Calculated properties

ScTi2V (P4/mmm) | r2SCAN | local magnetic moment on Sc: 0.50 Bohr magnetons | local magnetic moment on Ti: 0.48 Bohr magnetons | local magnetic moment on V: -1.73 Bohr magnetons
HfTa<sub>3</sub>Mn<sub>4</sub> (P4/mmm) | r2SCAN | local magnetic moment on Hf: -0.03 Bohr magnetons
Fe<sub>5</sub>Rh<sub>3</sub> (Im-3m) | r2SCAN | local magnetic moment on Rh: 1.03 Bohr magnetons
RhPd<sub>3</sub>Pt<sub>3</sub> (R-3) | r2SCAN | local magnetic moment on Rh: 1.24 Bohr magnetons | local magnetic moment on Pd: 0.38 Bohr magnetons | local magnetic moment on Pt: 0.45 Bohr magnetons
MgNiAu<sub>2</sub>O<sub>6</sub> (C2/c) | r2SCAN+U | local magnetic moment on Ni: 1.42 Bohr magnetons | local magnetic moment on Au: -0.12 Bohr magnetons
PbMnPuO<sub>5</sub> (P-1) | r2SCAN+U | local magnetic moment on Mn: 3.84 Bohr magnetons
Sr<sub>4</sub>CoFeO<sub>8</sub> (Cmmm) | r2SCAN+U | local magnetic moment on Co: 2.80 Bohr magnetons | local magnetic moment on Fe: 3.04 Bohr magnetons
YbHfIr<sub>2</sub> (P4/mmm) | r2SCAN | local magnetic moment on Yb: 0.41 Bohr magnetons
belovite-type NaSr<sub>3</sub>Gd(PO<sub>4</sub>)<sub>3</sub>F | r2SCAN | local magnetic moment on Gd: 6.90 Bohr magnetons
CrCo<sub>5</sub>P (P4/mmm) | r2SCAN | local magnetic moment on Cr: -2.25 Bohr magnetons | local magnetic moment on P: -0.04 Bohr magnetons
NiPdPt<sub>2</sub> (R3m) | r2SCAN | local magnetic moment on Ni: 1.14 Bohr magnetons | local magnetic moment on Pd: 0.30 Bohr magnetons
Y<sub>6</sub>RhTe<sub>2</sub> (P-62m) | r2SCAN+rVV10 | local magnetic moment on Rh: 0.06 Bohr magnetons
Th3CmO8 (R-3m) | r2SCAN | magnetic moment per Cm site: 5.94 Bohr magnetons
CsBa<sub>2</sub>Mn<sub>2</sub>H<sub>11</sub> (I4/mmm) | r2SCAN | local magnetic moment on Ba: 0.03 Bohr magnetons | local magnetic moment on Mn: 2.98 Bohr magnetons
Nb<sub>2</sub>Ni<sub>3</sub>Cu (P6<sub>3</sub>/mmc) | r2SCAN | local magnetic moment on Nb: 0.56 Bohr magnetons | local magnetic moment on Ni: 0.42 Bohr magnetons | local magnetic moment on Cu: 0.05 Bohr magnetons
ReBr2Cl3 (P-1) | r2SCAN+rVV10 | local magnetic moment on Re: 1.20 Bohr magnetons
Eu<sub>2</sub>AsI (R-3m) | r2SCAN+rVV10 | local magnetic moment on Eu: 6.83 Bohr magnetons | local magnetic moment on As: -0.11 Bohr magnetons
Tl<sub>9</sub>NpTe<sub>6</sub> (I4/m) | r2SCAN+rVV10 | local magnetic moment on Np: 3.85 Bohr magnetons
Ba<sub>2</sub>EuReO<sub>6</sub> (I4/m) | r2SCAN | local magnetic moment on Eu: 6.30 Bohr magnetons | local magnetic moment on Re: 0.69 Bohr magnetons
Ba<sub>3</sub>Sr<sub>3</sub>Ca (P6<sub>3</sub>/m) | r2SCAN | local magnetic moment on Ca: -0.08 Bohr magnetons